compound, symmetry, system, theory, remark, result, expt.
amorphous (La0.85Al0.15)2O3, -, -, r2SCAN+rVV10, a learned potential made the glass, density ρ 5.85 g/cm3, -
MgFe2As2, P42/nmc, -, r2SCAN, -, density ρ 4.76 g/cm3; atomisation energy per atom 3.59 eV per atom, -
tetragonal Ag2AuZr, "I4/mmm, #139", -, PBEsol, -, density ρ 11.81 g/cm3; mean nearest-neighbour distance 2.901 Å; unit-cell parameter a 4.216 Å; lattice parameter c 7.969 Å; average of the 12 shortest interatomic distances from the Zr site 2.928 Å, -
amorphous Al73Si15Na12 oxide, -, -, r2SCAN+rVV10, a learned potential made the glass, density ρ 2.920 g/cm3; Young's modulus of elasticity 118.187 GPa; average cation coordination 4.525; bond length averaged over all bonds 1.877 Å; energy of formation ΔE_f -3.088 eV per atom, -
Y2C, Cmcm, -, r2SCAN, elastically unstable, density ρ 4.45 g/cm3, -
TiPdSi, P-62m, -, r2SCAN, -, density ρ 6.842 g/cm3; mean nearest-neighbour distance 2.507 Å; unit-cell parameter a 6.410 Å; lattice parameter c 3.732 Å; shortest distance between palladium and a neighbouring atom 2.419 Å, -
orthorhombic Fe4ZrSi2, "Pnnm, #58", -, r2SCAN, -, density ρ 6.55 g/cm3; energy above the convex hull of competing phases 19 meV atom⁻¹; atomisation energy per atom 5.22 eV per atom; DOS at E_F 0.53 per eV per atom, Fe4ZrSi2 (P42/mnm): density = 6.63 g/cm³
orthorhombic BiCa3As, "Pmmn, #59", -, r2SCAN+rVV10, -, density ρ 4.44 g/cm3; energy above the convex hull of competing phases -5 meV atom⁻¹; atomisation energy per atom 3.68 eV per atom, -
orthorhombic Pd2RhTi2, "Cmcm, #63", -, r2SCAN, elastically unstable, density ρ 9.08 g/cm3, -
"amorphous molybdenum-tungsten-nickel-silicon (38 at.% Mo, 18 at.% W, 13 at.% Ni and 31 at.% Si)", -, -, r2SCAN, a learned potential made the glass, density ρ 10.0 g/cm3, -
amorphous Ge26P14Si7Te53, -, -, r2SCAN+rVV10, a learned potential made the glass, density ρ 4.94 g/cm3, -
amorphous IGZO (In:Ga:Zn = 43:40:17), -, -, r2SCAN+rVV10, a learned potential made the glass, density ρ 6.047 g/cm3; Young's modulus of elasticity 103.596 GPa; average cation coordination 4.907; bond length averaged over all bonds 2.031 Å; energy of formation ΔE_f -1.835 eV per atom, -
cubic BiNi2Mg, "Fm-3m, #225", -, r2SCAN+rVV10, -, density ρ 9.46 g/cm3; energy above the convex hull of competing phases 196 meV atom⁻¹; atomisation energy per atom 3.51 eV per atom; DOS at E_F 0.43 per eV per atom, -
hexagonal Ta3CsTe3, "P63/m, #176", -, rev-vdW-DF2, -, density ρ 8.25 g/cm3; energy above the convex hull of competing phases 85 meV atom⁻¹; DOS at E_F 0.94 per eV per atom, -
orthorhombic GaSc2N3, "Imm2, #44", -, r2SCAN, -, density ρ 4.88 g/cm3; energy above the convex hull of competing phases 31 meV atom⁻¹; atomisation energy per atom 5.85 eV per atom, -
monoclinic TiLaSbS6, "P21/m, #11", non-spin-polarized, r2SCAN+rVV10, -, density ρ 3.98 g/cm3; atomisation energy per atom 4.60 eV per atom, -
tetragonal Mn4CaC3, "P4/mmm, #123", -, r2SCAN, -, density ρ 5.38 g/cm3; energy above the convex hull of competing phases 175 meV atom⁻¹; atomisation energy per atom 4.70 eV per atom; DOS at E_F 0.39 per eV per atom, -
cubic NiO2, "Fm-3m, #225", -, r2SCAN+rVV10, -, density ρ 6.006 g/cm3; mean nearest-neighbour distance 2.012 Å; unit-cell parameter a 4.646 Å; shortest distance between nickel and a neighbouring atom 2.012 Å, -
Li4InO2, P-3m1, -, r2SCAN, -, density ρ 3.85 g/cm3; energy above the convex hull of competing phases 19 meV atom⁻¹; atomisation energy per atom 3.74 eV per atom; DOS at E_F 0.06 per eV per atom, -
amorphous Zn-Hf-O (cation ratio Zn:Hf = 75:25), -, -, r2SCAN+rVV10, a learned potential made the glass, density ρ 6.88 g/cm3, -
Ba4TiIrO8, Cmmm, -, r2SCAN, -, density ρ 7.08 g/cm3, -
Nb3N2, C2/c, -, r2SCAN, -, density ρ 8.23 g/cm3; energy above the convex hull of competing phases 63 meV atom⁻¹; atomisation energy per atom 6.88 eV per atom; DOS at E_F 0.53 per eV per atom, -
monoclinic Mn2V4C5, "C2/m, #12", -, r2SCAN, -, density ρ 5.86 g/cm3; energy above the convex hull of competing phases 69 meV atom⁻¹; atomisation energy per atom 6.14 eV per atom; DOS at E_F 0.32 per eV per atom, -
orthorhombic NiAg2PO4, "Pmn21, #31", -, r2SCAN+U, -, density ρ 5.86 g/cm3, -